Computed values

When Hg4 Pb1 S1 Se4 (R3m, No. 160) is calculated with MACE-MPA-0 (machine-learned potential), the volume of the unit cell (hexagonal axes) is 748.9 Å³ and the number of atoms in the cell is 30.
When Al2 Cu1 Sc3 (P4/mmm, No. 123) is calculated with GGA-PBEsol, the volume of the unit cell (Z = 1) is 108.9 Å³.
We ran r²SCAN on Al2 B1 N1 P2 (Cm, No. 8) and found that its volume of the unit cell is 166.9 Å³ and its number of atoms in the cell is 12.
When Y4Sc3GaO12 (P-1) is calculated with r²SCAN, the volume of the unit cell is 239.9 Å³ and the number of formula units Z is 1.